Computed values

Task: estimate the PBEsol+DMFT result for V3As (Pm-3n) (on the lattice of V3P).
Answer: Sommerfeld parameter γ 4.208 mJ/(mol K²)

Task: estimate the PBEsol+DMFT result for the (010) face of CoZrSi (Pnma) (slab thickness = 7.6 Å).
Answer: Sommerfeld parameter γ 7.281 mJ/(mol K²)

Q: What does PBEsol+DMFT give for S3 Se1 V1 W1 (P3m1)?
A: The Sommerfeld parameter γ is 12.426 mJ/(mol K²).

Task: estimate the PBEsol+DMFT result for La2MoSTe4 (Pm).
Answer: Sommerfeld parameter γ 18.128 mJ/(mol K²)

Q: What does PBEsol+DMFT give for Zr3VN (C2/m)?
A: The Sommerfeld parameter γ is 12.705 mJ/(mol K²).

Task: estimate the PBEsol+DMFT result for ScFeSb (P63mc).
Answer: Sommerfeld parameter γ 33.63 mJ/(mol K²)

Q: What does PBEsol+DMFT give for the (11-20) surface of Hf2VCN2 (P3m1) (4.7 Å film)?
A: The Sommerfeld parameter γ is 7.518 mJ/(mol K²).

Q: What does PBEsol+DMFT give for BiNi$_2$SbO$_8$ (Immm) (at the lattice parameters of Fe$_2$BiSbO$_8$)?
A: The Sommerfeld parameter γ is 38.81 mJ/(mol K²).

Q: What does PBEsol+DMFT give for Sn$_4$Au$_2$Co (C2/m)?
A: The Sommerfeld parameter γ is 9.093 mJ/(mol K²).

Q: What does PBEsol+DMFT give for CoB$_2$ (Pmmn)?
A: The Sommerfeld parameter γ is 5.670 mJ/(mol K²).

Task: estimate the PBEsol+DMFT result for AgNi$_3$Co$_2$ (P4/mmm) (+1.5% isotropic strain within the (001) plane).
Answer: Sommerfeld parameter γ 171.30 mJ/(mol K²)

Q: What does PBEsol+DMFT give for PdS$_2$ (Pnnm)?
A: The Sommerfeld parameter γ is 4.347 mJ/(mol K²).

Q: What does PBEsol+DMFT give for NaRhGa (P4/nmm)?
A: The Sommerfeld parameter γ is 2.244 mJ/(mol K²).

Task: estimate the PBEsol+DMFT result for L10 IrNb (-1.6% isotropic strain within the (110) plane).
Answer: Sommerfeld parameter γ 3.968 mJ/(mol K²)

Task: estimate the PBEsol+DMFT result for CoNi2Zn (P4/mmm).
Answer: Sommerfeld parameter γ 71.80 mJ/(mol K²)

Q: What does PBEsol+DMFT give for Ag$_2$NiFe (P4mm) (at the lattice parameters of FeNiCu$_2$)?
A: The Sommerfeld parameter γ is 42.88 mJ/(mol K²).